Simulation summary

CuHfWS4 (Imm2) by DFT (r2SCAN) => total spin moment 0.00 μB/formula unit
β-ZrSi by DFT (r2SCAN) => total spin moment 0.00 μB/formula unit
Gd2Ru3Ir (P6_3/mmc) by DFT (r2SCAN) => total spin moment 13.07 μB/formula unit
Zr2IrAl3 (P6_3/mmc) by DFT (r2SCAN) => total spin moment 1.42 μB/formula unit
FeTi2Si2 (P4/mbm) by BEEF-vdW (remark: other calculations of this phase find no net moment) => total spin moment 1.58 μB/formula unit
CaScCCl (P6_3mc) by DFT (r2SCAN) => total spin moment 0.00 μB/formula unit
Pb6TiO8 (P2_1/c) by DFT (r2SCAN) => total spin moment 0.00 μB/formula unit
BeTiN2 (P-3m1) by DFT (r2SCAN) => total spin moment 0.00 μB/formula unit
TiCrSi4 (F222) by DFT (r2SCAN) => total spin moment 0.00 μB/formula unit
LaNiBi (F-43m) by DFT (r2SCAN) => total spin moment 0.00 μB/formula unit
Mn7CuN2 (P4/mmm) by LAK (remark: another spin order may be lower) => total spin moment 25.10 μB/formula unit
BiCu2I2 (P-3m1) by r²SCAN+rVV10 => total spin moment 0.00 μB/formula unit